DFT results

formula; space group; theory; result
Ni₉YLa₂; R3̄m; PET-OMat-S (machine-learned potential); cell volume V (hexagonal axes, 36 atoms) 537.2 Å³
Sn₂GeSi; P4̄m2; DFT (PBEsol); "cell volume V 111.3 Å³; number of formula units Z 1; volume per atom 27.82 Å³"
InGaPAs; Cm; DFT (PBEsol); "cell volume V (24 atoms) 576.5 Å³; volume per atom 24.02 Å³"
Al₃V₂; P4/m; LAK; cell volume V (Z = 2) 145.3 Å³
Zn₅MgSTe₄Se; Pm; DFT (PBEsol); "cell volume V 313.8 Å³; number of formula units Z 1"
CaCmV₂O₆; Pc; r2SCAN+U; cell volume V (20 atoms) 225.0 Å³
ScOs2; P63/mmc; DFT (r2SCAN); cell volume V (Z = 4) 198.1 Å³
LuYO₃; R3c; r2SCAN+D3(BJ); "cell volume V (hexagonal axes) 417.5 Å³; number of formula units Z 6; volume per atom 13.92 Å³"